Calculated properties

Within r²SCAN, K2Na2HgSb2 (space group P42/mbc) is found to have a magnetic moment of 0.00 μB/formula unit.
La4Ni3O9 (space group Cmc2_1) was studied in r2SCAN+U, where its magnetic moment equals 0.00 μB/formula unit.
CsCl-type NpAs (space group Pm-3m) was studied in r²SCAN, where its magnetic moment equals 3.99 μB/formula unit.
Within r²SCAN, RbSn3 (space group P6_3/mmc) is found to have a magnetic moment of 0.00 μB/formula unit.
Within r²SCAN, B2MgO6Pt (space group R-3) is found to have a magnetic moment of 0.00 μB/formula unit.
Within r2SCAN+U+rVV10, Br2CuFe2I6 (space group P-1) is found to have a magnetic moment of 0.00 μB/formula unit.
Within PBEsol, VPd3 (space group Pm-3m) (remark: other calculations of this phase find no net moment) is found to have a magnetic moment of 1.24 μB/formula unit.
Within r²SCAN, AgCs2F6Tl (space group Fm-3m) is found to have a magnetic moment of 0.00 μB/formula unit.
AsTe (space group P2_1/c) was studied in r2SCAN+rVV10, where its magnetic moment equals 0.00 μB/formula unit.
Within PBE, BaLa2ZnS5 (space group I4/mcm) is found to have a magnetic moment of 0.00 μB/formula unit.
Al3BeLi4 (space group P-4m2) was studied in r²SCAN, where its magnetic moment equals 0.00 μB/formula unit.
Within r²SCAN, BaCr2Ga2O7 (space group C2/c) (remark: another spin order may be lower) is found to have a magnetic moment of 6.0 μB/formula unit.